EuLi₂SiO₄ (I4̄2m) was studied in r²SCAN, where its E_above_hull equals 5 meV/atom, its cohesion energy equals 5.53 eV per atom and its mass density equals 4.84 g/cc.

PuNaCsCl₆ (P3̄1c) was studied in r2SCAN+rVV10, where its E_above_hull equals 43 meV/atom, its cohesion energy equals 3.71 eV per atom, its mass density equals 3.18 g/cc and its E_form (SOC) equals -2.221 eV per atom.

LiNbCl6 (R-3) was studied in r2SCAN+rVV10, where its E_above_hull equals 21 meV/atom, its cohesion energy equals 3.73 eV per atom and its mass density equals 2.83 g/cc.

Within r2SCAN+rVV10, C₁₆H₁₇ClO₂Sn (Cc) is found to have an E_above_hull of 209 meV/atom, a cohesion energy of 4.83 eV per atom, a mass density of 1.69 g/cc and an E_form (SOC) of -0.139 eV per atom.

Within r2SCAN+rVV10, La4FeSb2Se10 (Pbcm) is found to have an E_above_hull of 5 meV/atom, a cohesion energy of 4.72 eV per atom, a mass density of 6.36 g/cc and an E_form (SOC) of -1.512 eV per atom.

C13H9N3O4Se (P-1) was studied in r2SCAN+rVV10, where its E_above_hull equals 359 meV/atom, its cohesion energy equals 5.11 eV per atom and its mass density equals 1.91 g/cc.

Within r²SCAN, Na3ReO5 (P3121) is found to have an E_above_hull of 0.0 meV/atom, a cohesion energy of 4.72 eV per atom, a mass density of 4.71 g/cc and an E_form (SOC) of -1.937 eV per atom.

Within r2SCAN+rVV10, NpIn₂Cl₈ (C2/m) is found to have an E_above_hull of 155 meV/atom, a cohesion energy of 3.54 eV per atom and a mass density of 3.81 g/cc.

Within r2SCAN+rVV10, NpIn₂Br₆ (P2₁/c) is found to have an E_above_hull of 82 meV/atom, a cohesion energy of 3.38 eV per atom, a mass density of 5.14 g/cc and an E_form (SOC) of -1.252 eV per atom.

CsCuMnBr6 (P1) was studied in r2SCAN+U+rVV10, where its E_above_hull equals 77 meV/atom and its mass density equals 4.52 g/cc.

Within r²SCAN, Rb4CdV5O15Cl (P4) is found to have an E_above_hull of 0.0 meV/atom, a cohesion energy of 5.20 eV per atom and a mass density of 3.51 g/cc.

InYLi₂S₄ (P2/m) was studied in r²SCAN, where its E_above_hull equals 43 meV/atom, its cohesion energy equals 4.27 eV per atom and its mass density equals 3.66 g/cc.

Within r²SCAN, HfCdTeO₆ (P3̄1c) is found to have an E_above_hull of 45 meV/atom, a cohesion energy of 4.99 eV per atom, a mass density of 7.28 g/cc and an E_form (SOC) of -2.009 eV per atom.

Within r2SCAN+rVV10, SnScCsI₆ (P312) is found to have an E_above_hull of 57 meV/atom, a cohesion energy of 3.09 eV per atom, a mass density of 4.01 g/cc and an E_form (SOC) of -1.160 eV per atom.

AuEu₃O₆ (P1̄) was studied in r²SCAN, where its E_above_hull equals 0.0 meV/atom, its cohesion energy equals 5.17 eV per atom, its mass density equals 8.72 g/cc and its E_form (SOC) equals -2.501 eV per atom.

Sr5Bi3O (I4/mcm) was studied in r2SCAN+rVV10, where its E_above_hull equals 16 meV/atom, its cohesion energy equals 3.81 eV per atom, its mass density equals 6.03 g/cc and its E_form (SOC) equals -1.555 eV per atom.